First-principles data

Q: What does DFT-r2SCAN give for HfZrMnFe (space group F-43m)?
A: The ε_2^inter(3 eV) is 13 and the ε_2^inter(5 eV) is 12.

Task: estimate the DFT-r2SCAN result for Ca2Au2Ga (space group Immm).
Answer: ε_2^inter(0.5 eV) 51, ε_2^inter(0.75 eV) 66, ε_2^inter(1 eV) 51, ε_2^inter(1.25 eV) 37, ε_2^inter(1.5 eV) 24 and ε_2^inter(2 eV) 7.4

Q: What does r2SCAN+rVV10 give for LaRuGeO (space group P4/nmm)?
A: The ε_2^inter(3 eV) is 6.8 and the ε_2^inter(5 eV) is 6.1.

Task: estimate the DFT-r2SCAN result for Sr3Ir4Al4 (space group I-43m).
Answer: ε_2^inter(0.5 eV) 68, ε_2^inter(0.75 eV) 58, ε_2^inter(1 eV) 33, ε_2^inter(1.25 eV) 22, ε_2^inter(1.5 eV) 16 and ε_2^inter(2 eV) 7.7

Q: What does DFT-r2SCAN give for CaYAgAl (space group F-43m)?
A: The ε_2^inter(3 eV) is 11 and the ε_2^inter(5 eV) is 5.0.

Q: What does DFT-r2SCAN give for SmNi4Sn2 (space group I4/mcm)?
A: The ε_2^inter(3 eV) is 14 and the ε_2^inter(5 eV) is 8.4.

Q: What does DFT-r2SCAN give for ScHf5Rh6 (space group Cmmm)?
A: The ε_2^inter(3 eV) is 8.0 and the ε_2^inter(5 eV) is 13.

Task: estimate the DFT-r2SCAN result for CrAl2 (space group Pnma).
Answer: ε_2^inter(3 eV) 15 and ε_2^inter(5 eV) 11

Q: What does DFT-r2SCAN give for Zn5Ga2Al (space group Pbam)?
A: The ε_2^inter(3 eV) is 8.8 and the ε_2^inter(5 eV) is 1.4.

Task: estimate the DFT-r2SCAN result for CrFeIr6 (space group P4/mmm).
Answer: ε_2^inter(3 eV) 22 and ε_2^inter(5 eV) 7.8

Task: estimate the DFT-r2SCAN result for TaW4Ir5 (space group P4/mmm).
Answer: ε_2^inter(3 eV) 24 and ε_2^inter(5 eV) 15

Task: estimate the DFT-r2SCAN result for La3Ag4Al2 (space group C2/m).
Answer: ε_2^inter(3 eV) 6.8 and ε_2^inter(5 eV) 6.6